First-principles data

hybrid DFT (HSE06) run on Au2 O3 in Fdd2, native O interstitial finished: (+/0) charge transition level above the VBM = 0.08 eV, (+/0) charge transition level below the CBM = 2.43 eV
hybrid DFT (HSE06) run on O3 Sr1 Ti1 in R-3c, Ti on the Sr site (remark: further charges may be stable; By its imaginary polar vibration the perfect crystal would distort at 0 K, and these numbers are for the undistorted form) finished: (2+/+) charge transition level above the VBM = 2.60 eV, (2+/+) charge transition level below the CBM = 0.80 eV
hybrid DFT (HSE06) run on As1 Mg2 N3 in Cmc2_1, substitutional Tb on the Mg site (remark: 4f levels left out) finished: (+/−) charge transition level above the VBM = 3.61 eV, (+/−) charge transition level below the CBM = 0.49 eV
r²SCAN with HSE06 band edges run on rutile HfO2, H interstitial finished: (+/−) charge transition level above the VBM = 4.02 eV, (+/−) charge transition level below the CBM = 1.62 eV
hybrid DFT (HSE06) run on O12 S3 Sb2 in P2_1/c, substitutional Zr on the Sb site, at (0.12, 0.2, 0.44) on a 4e lattice site finished: (+/0) charge transition level above the VBM = 4.14 eV, (+/0) charge transition level below the CBM = 1.44 eV, (0/−) charge transition level above the VBM = 4.75 eV, (0/−) charge transition level below the CBM = 0.83 eV
hybrid DFT (HSE06) run on Mg1 Se2 Zn1 in R3m, Zn vacancy (remark: further charges may be stable) finished: (2+/0) charge transition level above the VBM = 0.68 eV, (2+/0) charge transition level below the CBM = 2.09 eV, (0/−) charge transition level above the VBM = 1.04 eV, (0/−) charge transition level below the CBM = 1.73 eV, (−/2−) charge transition level above the VBM = 1.13 eV, (−/2−) charge transition level below the CBM = 1.63 eV
r²SCAN+rVV10 with HSE06 band edges run on Ag2 In2 S3 Se1 in C2, substitutional N on the S site, Wyckoff position 2b at (0, 0.25, 0.5) finished: (0/−) charge transition level above the VBM = 0.57 eV, (0/−) charge transition level below the CBM = 0.77 eV
r²SCAN+rVV10 with HSE06 band edges run on As1 In1 Se1 in Pnma, As vacancy finished: (0/−) charge transition level above the VBM = 0.05 eV, (0/−) charge transition level below the CBM = 1.20 eV
hybrid DFT (HSE06) run on Ge1 Te6 Ti1 in C2/m, substitutional I on the Te site, crystallographic site 4i, (x, y, z) = (0.35, 0, 0.98) finished: (+/0) charge transition level above the VBM = 0.56 eV, (+/0) charge transition level below the CBM = 0.00 eV
DD-RSH-CAM run on Cs3 Dy1 S6 Tb2 in C2/m, Cs vacancy, 4g (0, 0.33, 0) (remark: further charges may be stable; 4f levels left out) finished: (0/−) charge transition level above the VBM = 0.44 eV, (0/−) charge transition level below the CBM = 3.25 eV
DD-RSH-CAM run on Ga2 Ge1 Se1 in I-42d, Se vacancy (remark: further charges may be stable) finished: (2+/0) charge transition level above the VBM = 0.48 eV, (2+/0) charge transition level below the CBM = 0.85 eV, (0/2−) charge transition level above the VBM = 1.05 eV, (0/2−) charge transition level below the CBM = 0.29 eV
hybrid DFT (HSE06) run on Cu2 Hg1 Se1 Si1 Te3 in Cm, Te vacancy, Wyck. 2a, frac. coords. 0.64 0 0.21 finished: (0/−) charge transition level above the VBM = 0.58 eV, (0/−) charge transition level below the CBM = 0.13 eV